r2SCAN+rVV10 run on In₄P₂AsSb [Pmm2, No. 25] finished: unit-cell volume = 226.3 Å³, number of atoms in the cell = 8, volume per atom = 28.29 Å³
PET-MAD-S 1.6 (machine-learned potential) run on CrB-type ScSi [Cmcm] finished: conventional cell volume = 144.1 Å³, number of atoms in the cell = 8
LDA run on CaPd5 [P6/mmm] finished: volume of the conventional unit cell = 102.1 Å³, number of formula units Z = 1, volume per atom = 17.02 Å³
PBEsol run on GaPOSeS₂ [P1, No. 1] finished: conventional cell volume (Z = 1) = 128.3 Å³
PBEsol run on LaMn₂Si₂ [I4/mmm, No. 139] finished: cell volume = 165.0 Å³, number of atoms in the cell = 10
r²SCAN run on NbPt₂ [Immm, No. 71] finished: conventional cell volume = 94.92 Å³, number of atoms in the cell = 6
HSE06+D3 run on Zr₂Pt₃SSe₉ [Cm, No. 8] finished: unit cell volume = 681.5 Å³, number of atoms in the cell = 30
PBE run on Ruddlesden-Popper strontium orthostannate [I4/mmm, No. 139] finished: volume of the unit cell (14 atoms) = 219.5 Å³
r²SCAN run on NaSc₂O₃(OH) [P2₁/m, No. 11] finished: volume of the conventional unit cell (Z = 2) = 176.3 Å³, volume per atom = 11.02 Å³
OFR2 run on HfAu₂ [I4/mmm, No. 139] finished: unit-cell volume = 107.6 Å³, number of atoms in the cell = 6
PET-OMAD-S (machine-learned potential) run on LaAgTiO₄ [P4/nmm, No. 129] finished: volume of the unit cell (Z = 2) = 186.1 Å³, volume per atom = 13.30 Å³
LDA run on Co₃Si [Pm-3m, No. 221] finished: cell volume (4 atoms) = 39.45 Å³
SevenNet-0 (machine-learned potential) run on disilicon carbide [I-4m2, No. 119] (remark: doubtful: it relaxed to a cell whose proportions differ from the given one's by over 8%) finished: cell volume V (12 atoms) = 157.2 Å³
PBEsol run on indium phosphate [I4₁/amd, No. 141] finished: volume of the unit cell = 265.7 Å³, number of formula units Z = 4, volume per atom = 11.07 Å³
r²SCAN run on Er₂WO₆ [P2/c, No. 13] finished: volume of the unit cell (36 atoms) = 434.9 Å³, volume per atom = 12.08 Å³
r2SCAN+U+rVV10 run on NaCdMnCl₅ [C2/c, No. 15] finished: cell volume (32 atoms) = 816.3 Å³, volume per atom = 25.51 Å³
r²SCAN run on NiCuAl [Pnma, No. 62] finished: conventional cell volume = 141.0 Å³, number of formula units Z = 4, volume per atom = 11.75 Å³
r²SCAN run on scandium trialuminide [R-3m, No. 166] finished: unit-cell volume (hexagonal axes) = 616.7 Å³, number of formula units Z = 9
r2SCAN+rVV10 run on Ca₃HgO₄ [P4/mmm, No. 123] finished: cell volume V = 110.2 Å³, number of formula units Z = 1
r2SCAN+rVV10 run on RbInP [C2/m, No. 12] finished: volume of the conventional unit cell = 366.5 Å³, number of formula units Z = 4
HSEsol run on Ba2CaSeO6 [Fm-3m] finished: cell volume = 533.8 Å³, number of atoms in the cell = 40
r²SCAN run on CaMgPd2 [Fm-3m] finished: unit cell volume (Z = 4) = 298.1 Å³
PBEsol run on V₃Cr₃W₂ [C2, No. 5] (remark: doubtful: it relaxed to a cell whose proportions differ from the given one's by over 8%) finished: cell volume (Z = 2) = 207.1 Å³
HSE06 run on La₂SnTe [R-3m, No. 166] finished: conventional cell volume (hexagonal axes) = 421.8 Å³, number of formula units Z = 3
r²SCAN run on VB₃ [C2/m, No. 12] finished: unit-cell volume = 123.4 Å³, number of formula units Z = 4, volume per atom = 7.710 Å³
r²SCAN run on YAgAl [P-6m2, No. 187] finished: unit-cell volume = 129.5 Å³, number of formula units Z = 2
MACE-MPA-0+D3(BJ) (machine-learned potential) run on Ge2S3Se [Cm] finished: volume of the conventional unit cell = 312.7 Å³, number of formula units Z = 2
PBE run on Tb₂WB₆ [P6/mmm, No. 191] finished: volume of the conventional unit cell = 97.02 Å³, number of formula units Z = 1
HSE06 run on VGa [Cmcm, No. 63] finished: unit-cell volume = 111.2 Å³, number of atoms in the cell = 8
HSE06+D3 run on BeGeF₄ [C222₁, No. 20] finished: cell volume V (Z = 4) = 342.5 Å³
PBEsol run on RbPbRhF₆ [F-43m, No. 216] finished: volume of the unit cell = 524.1 Å³, number of atoms in the cell = 36, volume per atom = 14.56 Å³
r²SCAN run on Y₂AuMg [Fm-3m, No. 225] finished: unit-cell volume = 395.1 Å³, number of formula units Z = 4